compound & symmetry & theory & remark & net magnetic moment per f.u. [μ_B] \\
\hline
Al2RuO6 & Pnma & r2SCAN meta-GGA & the magnetic order is undecided & 2.00 \\
Li2V(PO4)F2 & P21/c & r²SCAN+U & the magnetic order is undecided & 2.0 \\